## Cr3BO6 [Pnma]
r²SCAN+U results
unit cell volume (40 atoms): 368.0 Å³